trigonal CsRbHfF6 in P3m1 was studied in WC, where its volume of the conventional unit cell (9 atoms) equals 158.8 Å³.

trigonal Ag2PdF6 in P-31m was studied in r2SCAN, where its volume of the conventional unit cell equals 127.5 Å³, its number of atoms in the cell equals 9 and its volume per atom equals 14.17 Å³.

Within PBE, Ca4BiNbS8 in C2/m is found to have a volume of the conventional unit cell (Z = 2) of 715.5 Å³.

LiYMgWN4 in P21/c was studied in r2SCAN, where its volume of the conventional unit cell equals 437.4 Å³ and its number of atoms in the cell equals 32.

Within r2SCAN, orthorhombic B4CN2 in Imma is found to have a volume of the conventional unit cell (Z = 4) of 178.4 Å³ and a volume per atom of 6.370 Å³.

Bi2NiO6 in P42/mnm was studied in r2SCAN+rVV10, where its volume of the conventional unit cell (Z = 2) equals 223.6 Å³ and its volume per atom equals 12.42 Å³.

tetragonal beryllium tungstate in I41/amd was studied in HSE06, where its volume of the conventional unit cell equals 213.4 Å³, its number of atoms in the cell equals 24 and its volume per atom equals 8.890 Å³.

orthorhombic La2CuOsSi6 in Amm2 was studied in PBEsol, where its volume of the conventional unit cell equals 351.5 Å³ and its number of formula units Z equals 2.

rhombohedral NiMo17N36 in R3m was studied in r2SCAN, where its volume of the conventional unit cell (hexagonal axes, 162 atoms) equals 1528 Å³.

hexagonal HgSbTe2 in P-6m2 was studied in MACE-MPA-0 (machine-learned potential), where its volume of the conventional unit cell equals 153.0 Å³ and its number of atoms in the cell equals 4.

BaYSb in P4/nmm was studied in r2SCAN, where its volume of the conventional unit cell equals 219.6 Å³ and its number of atoms in the cell equals 6.

rock salt hafnium carbide in Fm-3m was studied in PBE, where its volume of the conventional unit cell equals 101.1 Å³, its number of atoms in the cell equals 8 and its volume per atom equals 12.64 Å³.

trigonal HfZr2N3 in P-3m1 was studied in PET-OMAD-S (machine-learned potential), where its volume of the conventional unit cell equals 69.87 Å³ and its number of atoms in the cell equals 6.

Within r2SCAN+U, VMoO5F in Pc is found to have a volume of the conventional unit cell of 408.3 Å³ and a number of atoms in the cell of 32.

tetragonal Al2S2Se in I41md was studied in PET-OMat-S (machine-learned potential), where its volume of the conventional unit cell (20 atoms) equals 502.1 Å³.

Within r2SCAN+U, MnTiVO4 in P4122 is found to have a volume of the conventional unit cell (28 atoms) of 316.1 Å³ and a volume per atom of 11.29 Å³.

Within PET-OMAD-S (machine-learned potential), MgMoPd6 in P4/mmm is found to have a volume of the conventional unit cell of 117.7 Å³, a number of atoms in the cell of 8 and a volume per atom of 14.71 Å³.

Within SevenNet-0 (machine-learned potential), tetragonal YNi2Si2 in I4/mmm is found to have a volume of the conventional unit cell (10 atoms) of 150.0 Å³.

NaAuCdSiS2Se2 in P1 was studied in PBEsol, where its volume of the conventional unit cell (Z = 1) equals 189.1 Å³.

Within LDA, cubic Cs2AuCl in Fm-3m is found to have a volume of the conventional unit cell of 522.6 Å³, a number of atoms in the cell of 16 and a volume per atom of 32.66 Å³.

Within PBEsol, HfNbN2 in Pbcm is found to have a volume of the conventional unit cell of 174.6 Å³, a number of atoms in the cell of 16 and a volume per atom of 10.91 Å³.

monoclinic TiNbI6 in C2/m was studied in r2SCAN+D3(BJ), where its volume of the conventional unit cell equals 566.6 Å³ and its number of formula units Z equals 2.

cubic AlB3N4 in P-43m was studied in TM, where its volume of the conventional unit cell (Z = 1) equals 55.74 Å³.

Y3Ru2In in P4/mmm was studied in r2SCAN+SOC, where its volume of the conventional unit cell (Z = 1) equals 131.7 Å³ and its volume per atom equals 21.95 Å³.